Calculated properties

Pb$_2$Nb$_2$O$_3$(SeO$_3$)$_4$ [C2/c, #15] | HSE | volume of the unit cell (Z = 4) 1468 Å³
Cu$_2$Pd$_3$F$_{10}$ [P2$_1$/c, #14] | r²SCAN | volume of the unit cell 387.6 Å³ | number of atoms in the cell 30 | volume per atom 12.92 Å³
cubic PbHfO$_3$ | r²SCAN | volume of the unit cell 69.86 Å³ | number of formula units Z 1
Al$_4$P$_3$Sb [R3m, #160] | GGA-PBEsol | volume of the unit cell (hexagonal axes) 540.1 Å³ | number of formula units Z 3
RuCo$_2$Ni$_3$Si$_3$ [Amm2, #38] | GGA-PBEsol | volume of the unit cell (Z = 2) 201.1 Å³
AuBe5-type ZrNi5 [F-43m] | SevenNet-0 (machine-learned potential) | volume of the unit cell (24 atoms) 300.3 Å³ | volume per atom 12.51 Å³
Sr5O2(AsO3)(AsO4) [P21] | HSEsol | volume of the unit cell 1060 Å³ | number of formula units Z 4 | volume per atom 16.56 Å³
CuHg$_2$GaTe$_4$ [Cm, #8] | GGA-PBEsol | volume of the unit cell (16 atoms) 486.0 Å³
Ru$_2$GeSi [P2$_1$, #4] | PET-OMAD-S+D3(BJ) (machine-learned potential) | volume of the unit cell 104.2 Å³ | number of formula units Z 2 | volume per atom 13.03 Å³
W$_3$Co$_3$GeSi$_2$ [P$\bar{6}$2m, #189] | SevenNet-0 (machine-learned potential) | volume of the unit cell 117.5 Å³ | number of atoms in the cell 9
TlAlSe$_2$ [C2/c, #15] | GGA-PBE | volume of the unit cell 483.0 Å³ | number of formula units Z 4 | volume per atom 30.19 Å³
Ta$_4$NbRe$_3$ [P4/mmm, #123] | GGA-PBEsol | volume of the unit cell 130.7 Å³ | number of atoms in the cell 8